First-principles data

HSE06 + spin-orbit coupling gives trigonal WMo2Se4S2 in P3m1 a S_undoped(600 K) with DOS scattering of -763 uV/K and a S_undoped(900 K) with DOS scattering of -567 uV/K. HSE06 + spin-orbit coupling gives rhombohedral ordered Hg0.2Cd0.8S in R3m a S_undoped(900 K) with DOS scattering of -842 uV/K. HSE06 + spin-orbit coupling gives monoclinic Sr2CaAl2As4 in C2/m a S_undoped(600 K) with DOS scattering of -551 uV/K and a S_undoped(900 K) with DOS scattering of -384 uV/K. HSE06 + spin-orbit coupling predicts that orthorhombic ScInSe3 in Cmc21 has a S_undoped(900 K) with DOS scattering of -78 uV/K. HSE06 + spin-orbit coupling gives orthorhombic cobalt arsenide sulfide (CoAsS) in Pmn21 a S_undoped(600 K) with DOS scattering of 488 uV/K and a S_undoped(900 K) with DOS scattering of 392 uV/K. r2SCAN + spin-orbit coupling predicts that weberite-type Ag2Te2O7 (remark: The undoped crystal's own electrons and holes change the coefficient by 10 μV/K or more up to 10²¹ per cm³ at 300 K, up to 10²¹ at 600 K and up to 10²¹ at 900 K, and the second set's often at heavier doping and lower temperature too. Those values, of which some even have their sign reversed, hang on the overlap, and on giving electrons and holes the same relaxation time. r2SCAN can close a real gap. HSE06 gives these bands a gap of 0.65 eV; The holes are so heavy that they may hop rather than move in bands, which the calculation assumes) has a S_undoped(300 K) with DOS scattering of -124 uV/K, a S_undoped(600 K) with DOS scattering of -107 uV/K and a S_undoped(900 K) with DOS scattering of -97 uV/K. r2SCAN + spin-orbit coupling predicts that orthorhombic dicopper tin trisulfide (Cu2SnS3) in Cmc21 (remark: The undoped crystal's own electrons and holes change the coefficient by 10 μV/K or more up to 10¹⁹ per cm³ at 300 K, up to 10²⁰ at 600 K and up to 10²⁰ at 900 K, and the second set's often at heavier doping and lower temperature too. Those values, of which some even have their sign reversed, hang on the gap, and on giving electrons and holes the same relaxation time. r2SCAN usually makes a gap too narrow. HSE06 gives these bands a gap of 0.70 eV) has a S_undoped(300 K) with DOS scattering of -63 uV/K, a S_undoped(600 K) with DOS scattering of -38 uV/K and a S_undoped(900 K) with DOS scattering of -28 uV/K. r2SCAN + spin-orbit coupling predicts that orthorhombic Ag3VS4 in Pmn21 (remark: The undoped crystal's own electrons and holes change the coefficient by 10 μV/K or more up to 10¹⁸ per cm³ at 600 K and up to 10¹⁹ at 900 K, and the second set's often at heavier doping and lower temperature too. Those values hang on the gap, and on giving electrons and holes the same relaxation time. r2SCAN usually makes a gap too narrow. HSE06 gives these bands a gap of 1.38 eV) has a S_undoped(600 K) with DOS scattering of 647 uV/K and a S_undoped(900 K) with DOS scattering of 428 uV/K. r2SCAN + spin-orbit coupling predicts that BaPdTe in I41md (remark: The undoped crystal's own electrons and holes change the coefficient by 10 μV/K or more up to 10¹⁸ per cm³ at 600 K and up to 10¹⁹ at 900 K, and the second set's often at heavier doping and lower temperature too. Those values hang on the gap, and on giving electrons and holes the same relaxation time. r2SCAN usually makes a gap too narrow. HSE06 gives these bands a gap of 1.08 eV) has a S_undoped(600 K) with DOS scattering of -322 uV/K and a S_undoped(900 K) with DOS scattering of -100 uV/K. r2SCAN + spin-orbit coupling gives tetragonal Si3C in P-4m2 (remark: The undoped crystal's own electrons and holes change the coefficient by 10 μV/K or more up to 10²⁰ per cm³ at 300 K, up to 10²¹ at 600 K and up to 10²¹ at 900 K, and the second set's often at heavier doping and lower temperature too. Those values hang on the overlap, and on giving electrons and holes the same relaxation time. r2SCAN can close a real gap. HSE06 gives these bands no gap) a S_undoped(300 K) with DOS scattering of 16 uV/K, a S_undoped(600 K) with DOS scattering of -12 uV/K and a S_undoped(900 K) with DOS scattering of -32 uV/K. HSE06 + spin-orbit coupling predicts that tetragonal Ca2Mg2As2O in I4/mmm has a S_undoped(900 K) with DOS scattering of -909 uV/K. r2SCAN + spin-orbit coupling predicts that monoclinic AgPt2S4 in P2/m (remark: The undoped crystal's own electrons and holes change the coefficient by 10 μV/K or more up to 10¹⁸ per cm³ at 600 K and up to 10¹⁹ at 900 K, and the second set's often at heavier doping and lower temperature too. Those values, of which some even have their sign reversed, hang on the gap, and on giving electrons and holes the same relaxation time. r2SCAN usually makes a gap too narrow. HSE06 gives these bands a gap of 1.12 eV) has a S_undoped(300 K) with DOS scattering of -578 uV/K, a S_undoped(600 K) with DOS scattering of -267 uV/K and a S_undoped(900 K) with DOS scattering of -182 uV/K.